Calculated properties

CrTiTe4 (C2/m) by r2SCAN+rVV10 → electric field gradient (EFG) Vzz at chromium nuclei 1.77 ×10²¹ V/m², η of the EFG at Cr 0.92, Cr quadrupolar coupling magnitude 6.42 MHz, position of the highest-frequency peak in the chromium NQR spectrum 3.63 MHz, electric field gradient (EFG) Vzz at titanium nuclei -2.25 ×10²¹ V/m², η of the EFG at Ti 0.18
aluminium phosphate-31 by DFT-r2SCAN → electric field gradient (EFG) Vzz at aluminum nuclei 0.63 ×10²¹ V/m², η of the EFG at Al 0.55, Al quadrupolar coupling magnitude 2.24 MHz, position of the highest-frequency peak in the aluminum NQR spectrum 0.639 MHz, electric field gradient (EFG) Vzz at phosphorus nuclei 1.04 ×10²¹ V/m², η of the EFG at P 0.53
TiPd9Te2 (P4/mmm) by DFT-r2SCAN → electric field gradient (EFG) Vzz at titanium nuclei 0.35 ×10²¹ V/m², η of the EFG at Ti 0.00, Ti quadrupolar coupling magnitude 2.09 MHz, position of the highest-frequency peak in the titanium NQR spectrum 0.448 MHz
YBiSe3 (R3m) by r2SCAN+rVV10 → electric field gradient (EFG) Vzz at yttrium nuclei 2.40 ×10²¹ V/m², η of the EFG at Y 0.00, electric field gradient (EFG) Vzz at bismuth nuclei 1.10 ×10²¹ V/m², η of the EFG at Bi 0.00, Bi quadrupolar coupling magnitude 11.2 MHz, position of the highest-frequency peak in the bismuth NQR spectrum 1.87 MHz
Ca2Rh4GaGe3 (P-4m2) by DFT-r2SCAN → electric field gradient (EFG) Vzz at calcium nuclei 0.71 ×10²¹ V/m², η of the EFG at Ca 0.20, Ca quadrupolar coupling magnitude 0.700 MHz, position of the highest-frequency peak in the calcium NQR spectrum 0.149 MHz, electric field gradient (EFG) Vzz at gallium nuclei -2.30 ×10²¹ V/m², η of the EFG at Ga 0.00
NaInTeSe (Cc) by r2SCAN+rVV10 → electric field gradient (EFG) Vzz at sodium nuclei -0.47 ×10²¹ V/m², η of the EFG at Na 0.90, Na quadrupolar coupling magnitude 1.19 MHz, position of the highest-frequency peak in the sodium NQR spectrum 0.671 MHz, electric field gradient (EFG) Vzz at indium nuclei 8.05 ×10²¹ V/m², η of the EFG at In 0.26
Hf4C2SbTe (P-6m2) by DFT-r2SCAN → electric field gradient (EFG) Vzz at carbon nuclei 0.09 ×10²¹ V/m², η of the EFG at C 0.00, electric field gradient (EFG) Vzz at antimony nuclei -13.0 ×10²¹ V/m², η of the EFG at Sb 0.00, Sb quadrupolar coupling magnitude 171 MHz, position of the highest-frequency peak in the antimony NQR spectrum 51.2 MHz
Ti3Rh2Pd2 (C2/m) by DFT-r2SCAN → electric field gradient (EFG) Vzz at rhodium nuclei -7.71 ×10²¹ V/m², η of the EFG at Rh 0.73, electric field gradient (EFG) Vzz at palladium nuclei 1.77 ×10²¹ V/m², η of the EFG at Pd 0.60, Pd quadrupolar coupling magnitude 28.3 MHz, position of the highest-frequency peak in the palladium NQR spectrum 7.99 MHz
YMo2Ga2 (I4/mmm) by DFT-r2SCAN → electric field gradient (EFG) Vzz at yttrium nuclei -1.67 ×10²¹ V/m², η of the EFG at Y 0.00, electric field gradient (EFG) Vzz at molybdenum nuclei -0.74 ×10²¹ V/m², η of the EFG at Mo 0.00, Mo quadrupolar coupling magnitude 0.392 MHz, position of the highest-frequency peak in the molybdenum NQR spectrum 0.118 MHz
Pd3Ga2S2 (R-3m) by DFT-r2SCAN → electric field gradient (EFG) Vzz at sulfur nuclei 1.67 ×10²¹ V/m², η of the EFG at S 0.00, S quadrupolar coupling magnitude 2.80 MHz, position of the highest-frequency peak in the sulfur NQR spectrum 1.40 MHz
YScSe3 (Cmcm) by DFT-r2SCAN → electric field gradient (EFG) Vzz at yttrium nuclei 4.25 ×10²¹ V/m², η of the EFG at Y 0.97, electric field gradient (EFG) Vzz at scandium nuclei -1.43 ×10²¹ V/m², η of the EFG at Sc 0.11, Sc quadrupolar coupling magnitude 7.58 MHz, position of the highest-frequency peak in the scandium NQR spectrum 1.62 MHz
Bi2NiTeO8 (Cmmm) by r2SCAN+U → electric field gradient (EFG) Vzz at bismuth nuclei -13.1 ×10²¹ V/m², η of the EFG at Bi 0.41, Bi quadrupolar coupling magnitude 134 MHz, position of the highest-frequency peak in the bismuth NQR spectrum 22.0 MHz, electric field gradient (EFG) Vzz at nickel nuclei -10.1 ×10²¹ V/m², η of the EFG at Ni 0.23